Calculated properties

Compound & Space group & Theory & net magnetization [μB/atom] \\
\hline
BaCdZnP$_{2}$ & P3m1 & r2SCAN & 0.0 \\